First-principles data

YScO2Te [P2_1/m] by HSE06 with spin–orbit coupling -> intrinsic thermopower along the most conductive direction at 900 K 747 μV/K, undoped Seebeck coefficient along the second-best conducting direction at 900 K -576 μV/K, thermopower S at 900 K (undoped, direction of third-highest electrical conductivity) -871 μV/K